trigonal SbS [P-3m1], temperature: 300, doping: 20 by DFT-r2SCAN => complexity factor Nv*K* at an electron doping level of 10²⁰ cm⁻³ and T = 300 K 1.5, p-type Fermi surface complexity factor Nv*K* at 10²⁰ cm⁻³ and 300 K 2.4, two-signed Seebeck coefficient at 300 K 0.0 μV/K